DFT results

Task: estimate the PET-OMAD-S (machine-learned potential) result for GeSi5C6 in C222, no. 21.
Answer: lowest optical phonon frequency at Γ (imaginary shown as negative) 240.4 cm^-1, mean linear expansion coefficient α at 300 K 2.612 ×10⁻⁶ K⁻¹, Grüneisen constant γ at 300 K 0.730, isobaric heat capacity at 300 K 170.6 J/(mol K) and entropy (298.15 K) 114.96 J/(mol K)

Q: What does GGA-PBEsol give for Mg2Si2P3As in C2?
A: The lowest optical phonon frequency at Γ (imaginary shown as negative) is 98.32 cm^-1, the mean linear expansion coefficient α at 300 K is 2.597 ×10⁻⁶ K⁻¹, the Grüneisen constant γ at 300 K is 0.333, the isobaric heat capacity at 300 K is 169.92 J/(mol K) and the entropy (298.15 K) is 196.08 J/(mol K).

Q: What does PET-OMAD-S (machine-learned potential) give for Cr3Si-type V3Ni?
A: The lowest optical phonon frequency at Γ (imaginary shown as negative) is 173.7 cm^-1, the mean linear expansion coefficient α at 300 K is 8.377 ×10⁻⁶ K⁻¹, the Grüneisen constant γ at 300 K is 1.612, the isobaric heat capacity at 300 K is 93.00 J/(mol K) and the entropy (298.15 K) is 108.44 J/(mol K).

Task: estimate the PET-OMAD-S (machine-learned potential) result for calcium magnesium silicide (CaMgSi) in P4/nmm, no. 129.
Answer: lowest optical phonon frequency at Γ (imaginary shown as negative) 141.1 cm^-1, mean linear expansion coefficient α at 300 K 15.65 ×10⁻⁶ K⁻¹, α⊥c(300 K) 18.53 ×10⁻⁶ K⁻¹, linear expansion coefficient α∥c at 300 K 9.897 ×10⁻⁶ K⁻¹, Grüneisen constant γ at 300 K 1.363 and isobaric heat capacity at 300 K 70.02 J/(mol K)

Task: estimate the PET-OMAD-S (machine-learned potential) result for W2MoSi6 in C222.
Answer: lowest optical phonon frequency at Γ (imaginary shown as negative) 145.3 cm^-1, mean linear expansion coefficient α at 300 K 7.634 ×10⁻⁶ K⁻¹, Grüneisen constant γ at 300 K 1.802, isobaric heat capacity at 300 K 195.30 J/(mol K) and entropy (298.15 K) 199.08 J/(mol K)

Task: estimate the PET-OMAD-S (machine-learned potential) result for HfRhBi in F-43m, no. 216.
Answer: lowest optical phonon frequency at Γ (imaginary shown as negative) 135.6 cm^-1, mean linear expansion coefficient α at 300 K 9.535 ×10⁻⁶ K⁻¹, Grüneisen constant γ at 300 K 2.017, isobaric heat capacity at 300 K 73.41 J/(mol K) and entropy (298.15 K) 116.13 J/(mol K)

Q: What does GGA-PBEsol give for AgCuAl2Se4 in I-42m, no. 121?
A: The lowest optical phonon frequency at Γ (imaginary shown as negative) is 50.51 cm^-1, the mean linear expansion coefficient α at 300 K is 4.778 ×10⁻⁶ K⁻¹, the Grüneisen constant γ at 300 K is 0.576, the isobaric heat capacity at 300 K is 185.28 J/(mol K) and the entropy (298.15 K) is 286.16 J/(mol K).

Q: What does PET-OMAD-S (machine-learned potential) give for ordered In0.5Ga0.5S in I4/mcm, no. 140?
A: The lowest optical phonon frequency at Γ (imaginary shown as negative) is 30.73 cm^-1, the mean linear expansion coefficient α at 300 K is 14.87 ×10⁻⁶ K⁻¹, the α⊥c(300 K) is 19.91 ×10⁻⁶ K⁻¹, the linear expansion coefficient α∥c at 300 K is 4.802 ×10⁻⁶ K⁻¹, the Grüneisen constant γ at 300 K is 0.945 and the isobaric heat capacity at 300 K is 46.60 J/(mol K).